{"formula": "W₂S₃Se", "sg": "R3m", "case": "R3m chemical order, 15% hetero-pairs", "xc": "rVV10", "energy per atom referenced to the R3m-ordered phase with 20% unlike pairs [meV per atom]": 1.140}